{"compound": "Ti4Cr2Ga3C3", "space_group": "C2/c, #15", "method": "r2SCAN", "E_hull [meV per atom]": 56, "atomisation energy per atom [eV atom⁻¹]": 5.37, "N(EF) [per eV per atom]": 0.36, "unrenormalised electronic heat capacity coefficient [mJ/(mol K²)]": 10.2, "ρ_calc [g/cc]": 5.89}
{"compound": "CsRbPaO4", "space_group": "I4mm", "method": "r2SCAN", "E_hull [meV per atom]": 68, "atomisation energy per atom [eV atom⁻¹]": 5.39, "N(EF) [per eV per atom]": 0.23, "unrenormalised electronic heat capacity coefficient [mJ/(mol K²)]": 3.85, "ρ_calc [g/cc]": 5.91, "heat of formation with spin-orbit effects included [eV atom⁻¹]": -2.700}
{"compound": "Sc6ON5", "space_group": "C2/m, #12", "method": "r2SCAN", "E_hull [meV per atom]": 0.0, "atomisation energy per atom [eV atom⁻¹]": 6.66, "N(EF) [per eV per atom]": 0.13, "unrenormalised electronic heat capacity coefficient [mJ/(mol K²)]": 3.8, "ρ_calc [g/cc]": 4.37}
{"compound": "CoPd5Cu6Sn4", "space_group": "Fmmm, #69", "method": "PBEsol+DMFT", "Sommerfeld coefficient γ [mJ/(mol K²)]": 41.95}
{"compound": "NiPd3Ga", "space_group": "C2/m", "method": "r2SCAN", "E_hull [meV per atom]": 85, "atomisation energy per atom [eV atom⁻¹]": 4.28, "N(EF) [per eV per atom]": 0.55, "unrenormalised electronic heat capacity coefficient [mJ/(mol K²)]": 6.50, "ρ_calc [g/cc]": 10.69}
{"compound": "CoAlO3", "space_group": "R-3", "method": "r2SCAN+U", "heat capacity at constant volume (50 K) [J/(mol K)]": 2.0, "heat capacity at constant volume (100 K) [J/(mol K)]": 15.0, "heat capacity at constant volume (200 K) [J/(mol K)]": 53.0, "heat capacity at constant volume (298 K) [J/(mol K)]": 80.0, "heat capacity at constant volume (600 K) [J/(mol K)]": 110.5, "heat capacity at constant volume (1000 K) [J/(mol K)]": 119.0}
{"compound": "PrNi9In2", "space_group": "P4/mbm, #127", "method": "r2SCAN", "E_hull [meV per atom]": 0.0, "N(EF) [per eV per atom]": 0.77, "unrenormalised electronic heat capacity coefficient [mJ/(mol K²)]": 21.7, "ρ_calc [g/cc]": 9.07, "net non-4f magnetic moment [μB per formula unit]": 0.00}
{"compound": "Fe3Al2Si", "space_group": "P-3m1, #164", "method": "PBEsol+DMFT", "Sommerfeld coefficient γ [mJ/(mol K²)]": 21.492}